Computed values

With PET-OMat-S (machine-learned potential), we obtain for NiTi$_2$HfSi$_4$ (Pm, #6) a cell volume V (8 atoms) of 123.0 Å³.